Formula, Space group, Theory, Calculated smallest direct gap [eV], expt.
trigonal calcium magnesium selenide (Ca2MgSe3), No. 164, HSE06 hybrid DFT, 3.672, -
LiNbO3-type ZnSnO3, R3c, HSE06 hybrid DFT, 3.151, band gap = 3.4 eV
trigonal ordered Sc0.5Al0.5N, No. 156, HSE06 hybrid DFT, 4.437, -
orthorhombic Ag2GeTe2S, No. 36, evGW0@r²SCAN, 0.861, -